Simulation summary

r2SCAN meta-GGA run on Eu1 Os1 Si1 (P4/nmm) finished: volume = 21.0 Å³/atom
HSE06 hybrid DFT run on ordered Mg0.5Cd0.5S (100) surface (P-4m2), outermost layer MgCdS2, subsurface MgCdS2, from the bulk band edges finished: CBM depth below vacuum = 3.81 eV
r²SCAN+rVV10 run on amorphous 90TiO2·10SiO2 (remark: a learned potential made the glass; this method failed its lab check; its conductivities tend to be low) finished: k_AF (T = 300 K) = 1.17 W m-1 K-1, D_th at 300 K = 0.456 mm²/s
r2SCAN meta-GGA run on F6 Fr2 Na1 Rh1 (Fm-3m) finished: linear pressure coefficient of E_g = 19.7 meV/GPa, calculated hydrostatic deformation potential of the gap (dE_g/dlnV) = -0.81 eV, calculated slope of the minimum direct gap vs. ln(V/V_0) = -0.81 eV, bulk modulus = 40.9 GPa
HSE06 hybrid DFT run on cubic NiP2 (Pa-3) finished: calculated bandgap = 0.00 eV; vs measured: NiP2 (monoclinic, C2/c): band gap 0.5 eV (polycrystal, thermal gap extrapolated to 0 K, resistivity vs temperature)
r2SCAN meta-GGA run on Ge1 In2 Sr8 (C2/m) finished: EFG tensor eigenvalue V_zz for In = -9.09 ×10²¹ V/m², η_Q(In) = 0.72, magnitude of C_Q(In) = 170 MHz, highest nuclear quadrupole resonance frequency of indium = 27.1 MHz, EFG tensor eigenvalue V_zz for Ge = -3.72 ×10²¹ V/m², η_Q(Ge) = 0.53
r²SCAN+rVV10 run on K3 Se3 Sn1 (P21/c) finished: average net Bader charge per K atom = 0.81 e, average net Bader charge per Sn atom = 0.93 e, average net Bader charge per Se atom = -1.12 e
HSE06 hybrid DFT run on Ho1 Nd2 Rb3 Te6 (C2/m) (remark: 4f levels left out) finished: calculated E_g^dir = 2.51 eV